Calculated properties

amorphous Hf52La39Mg9 oxynitride with 35% N by r2SCAN with HSE06's shift (remark: a learned potential made the glass) → calculated optical band gap (Tauc) 3.440 eV, n at 633 nm 2.280
3R-AgRhO<sub>2</sub>, strontium substituting for silver by HSE06 (remark: further charges may be stable) → (+/0) level relative to the valence band maximum 2.06 eV, (+/0) level's depth below the conduction band minimum 0.04 eV